Calculated properties

DFT (PBEsol) gives Tl2SeI4 (space group I4/mmm) a cell volume V (14 atoms) of 549.6 Å³ and a volume per atom of 39.25 Å³.
DFT (PBEsol) predicts that Li$_2$PbPH (space group Cmcm, orthorhombic) has a cell volume V of 305.9 Å³, a number of formula units Z of 4 and a volume per atom of 15.30 Å³.
PET-OMAD-S (machine-learned potential) gives Cd$_4$Hg$_3$Se$_3$Te$_4$ (space group R3m, rhombohedral) a cell volume V (hexagonal axes, 42 atoms) of 1333 Å³.
rVV10 predicts that PoSbBr (space group P3m1, trigonal) has a cell volume V (3 atoms) of 104.3 Å³.
r2SCAN meta-GGA gives intermetallic VFe$_2$Ir (space group F-43m, cubic) a cell volume V of 206.1 Å³ and a number of atoms in the cell of 16.
PET-OMat-S (machine-learned potential) gives CaCu$_6$Ge$_2$ (calcium copper germanide) (space group P4/mmm, tetragonal) a cell volume V of 136.3 Å³ and a number of formula units Z of 1.
DFT (PBEsol) gives TiCo$_6$Ge$_4$Si$_2$ (space group P-6m2, hexagonal) a cell volume V (13 atoms) of 158.3 Å³.
PBE+D3(BJ) gives HfSn3Se2S6 (space group C2/m) a cell volume V of 557.9 Å³ and a number of atoms in the cell of 24.
DFT (PBEsol) gives HfZrGe$_2$O$_8$ (space group I-4m2, tetragonal) a cell volume V of 280.0 Å³, a number of formula units Z of 2 and a volume per atom of 11.67 Å³.
r²SCAN+rVV10 gives SnWO4 (space group P21/c) a cell volume V of 376.1 Å³ and a number of atoms in the cell of 24.
PET-OMAD-S (machine-learned potential) gives GeHfO$_3$ (space group P2$_1$/m, monoclinic) a cell volume V of 132.1 Å³ and a number of formula units Z of 2.
HSE06 hybrid DFT gives Fr$_2$CuAgTiTe$_4$ (space group C222, orthorhombic) a cell volume V (Z = 2) of 652.1 Å³.
DFT (PBEsol) gives Ba2MgSb2 (space group P-3m1) a cell volume V (Z = 1) of 188.3 Å³.
r²SCAN+U gives lithium cobalt(II) phosphate (LiCoPO$_4$) (space group Cc, monoclinic) a cell volume V (Z = 4) of 336.0 Å³ and a volume per atom of 12.00 Å³.
SevenNet-0 (machine-learned potential) gives Sr$_2$TiSnO$_6$ (strontium titanium tin oxide) (space group P4/mmm, tetragonal) a cell volume V of 130.8 Å³ and a number of formula units Z of 1.
r2SCAN meta-GGA gives intermetallic HfNb$_2$Ga (space group Cmcm, orthorhombic) a cell volume V of 293.8 Å³ and a number of formula units Z of 4.